{"formula": "cubic BAsO3", "sg": "Pa-3", "xc": "r2SCAN", "unit cell volume (40 atoms) [Å³]": 477.6, "volume per atom [Å³]": 11.94}
{"formula": "hexagonal Y5Co19P12", "sg": "P-62m", "xc": "r2SCAN", "unit cell volume [Å³]": 449.6, "number of atoms in the cell": 36}